Computed values

Calculations on Ge3Si5 (R3m) with LDA yield an atomic volume of 20.8 A^3/atom.

Calculations on Rb2SrBr4 (Pbam) with r2SCAN yield an atomic volume of 39.8 A^3/atom.